crystal & symmetry & functional & remark & Pugh's ratio B/G & speed of longitudinal sound waves [km s⁻¹] & transverse acoustic velocity [km s⁻¹] & average acoustic velocity [km s⁻¹] & Debye temperature (Θ$_D$) [K] & minimum phonon thermal conductivity [W m-1 K-1] \\
\hline
Y$_8$GeTe$_4$S$_3$ & R$\bar{3}$m & r2SCAN+rVV10 & metallic, and in good metals electrons carry most of the heat & 1.62 & 4.98 & 2.90 & 3.22 & 326 & 0.69 \\
RbNa$_2$BO$_3$ & Pmmn & DFT (r2SCAN) & - & 2.44 & 5.04 & 2.59 & 2.90 & 362 & 1.0 \\
ErCuPb & P63mc & DFT (r2SCAN) & metallic, and in good metals electrons carry most of the heat & 1.52 & 3.67 & 2.17 & 2.41 & 256 & 0.57 \\
YHfGe$_4$ & Amm2 & DFT (r2SCAN) & metallic, and in good metals electrons carry most of the heat & 1.46 & 4.86 & 2.91 & 3.22 & 356 & 0.82 \\